Computed values

Hg2ZnS3 (space group No. 44) was studied in r2SCAN, where its magnetic moment per atom equals 0.00 μB per atom.